Computed values

LuAgSe2 [P2_12_12_1, orthorhombic] (temperature: 300, bands: hse06, carriers: electrons, doping: 19) was studied in perturbation theory (r²SCAN), where its electronic permittivity, as AMSET was given it equals 7.9.
NbHS2 [R3m, rhombohedral] was studied in perturbation theory (r²SCAN), where its electronic permittivity, as AMSET was given it equals 9.3.
Within perturbation theory (r²SCAN), Bi2S3 [R-3m] (temperature: 300, bands: hse06, carriers: electrons, doping: 19) is found to have an electronic permittivity, as AMSET was given it of 11.5.
ZnBe2S3 [Cc, monoclinic] was studied in perturbation theory (r²SCAN), where its electronic permittivity, as AMSET was given it equals 5.1.
Within perturbation theory (r²SCAN), Rb2CuTaS4 [Fddd, orthorhombic] (temperature: 300, bands: hse06, carriers: holes, doping: 19) is found to have an electronic permittivity, as AMSET was given it of 3.9.
Ge2AsP3 [Pnma, orthorhombic] (temperature: 300, bands: hse06, carriers: holes, doping: 19) was studied in perturbation theory (r²SCAN), where its electronic permittivity, as AMSET was given it equals 9.6.
K2InSb2 [Pnma, orthorhombic] (temperature: 300, carriers: electrons, doping: 19) was studied in r2SCAN, where its electronic permittivity, as AMSET was given it equals 7.7.
Li2HgSnTe4 [I-42m, tetragonal] was studied in r2SCAN, where its electronic permittivity, as AMSET was given it equals 8.2 and its electrons' deformation potential equals 1.9 eV.
delafossite CuAlO2 [R-3m] (temperature: 300, bands: hse06, carriers: holes, doping: 19) was studied in perturbation theory (r²SCAN), where its electronic permittivity, as AMSET was given it equals 5.3.
Within perturbation theory (r²SCAN), PdGeS3 [C2/m, monoclinic] (temperature: 300, bands: hse06, carriers: holes, doping: 19) is found to have an electronic permittivity, as AMSET was given it of 7.2.
SnICl [Pnma, orthorhombic] (temperature: 300, bands: hse06, carriers: holes, doping: 19) was studied in perturbation theory (r²SCAN), where its electronic permittivity, as AMSET was given it equals 6.0.
KNa2Cu3As2 [R-3m, rhombohedral] (temperature: 600, bands: hse06, carriers: electrons, doping: 20) was studied in perturbation theory (r²SCAN), where its electronic permittivity, as AMSET was given it equals 10.7.